Within r2SCAN shifted to the HSE06 gap, NbBiSr$_2$O$_6$ (space group P4mm) is found to have a zero-frequency electronic refractive index of 2.11, an ε$_∞$ of 4.46, a n at 589 nm of 2.20, a Δn(λ → ∞) of 0.039, a birefringence at a wavelength of 589 nm of 0.059 and an Abbe number V$_d$ of 17.

Within r²SCAN, AlMgNaCl$_6$ (space group P-31c) is found to have a principal component of the electric field gradient at the sodium site of -0.22 ×10²¹ V/m², a Na quadrupolar asymmetry parameter η$_Q$ of 0.00, a Na quadrupolar coupling magnitude of 0.558 MHz, a highest Na NQR frequency of 0.279 MHz, a principal component of the electric field gradient at the magnesium site of 0.26 ×10²¹ V/m² and a Mg quadrupolar asymmetry parameter η$_Q$ of 0.00.

the (110) Zn$_2$Cu$_6$Ge surface (space group Cmcm) was studied in r²SCAN, where its work function equals 4.40 eV.

Within r2SCAN shifted to the HSE06 gap, AlBiBa$_2$O$_6$ (space group R-3m) is found to have a zero-frequency electronic refractive index of 2.03, an ε$_∞$ of 4.13, a n at 589 nm of 2.11, a Δn(λ → ∞) of 0.013, a birefringence at a wavelength of 589 nm of 0.012 and an optical absorption edge at 1 μm⁻¹ (direct transitions only) of 3.04 eV.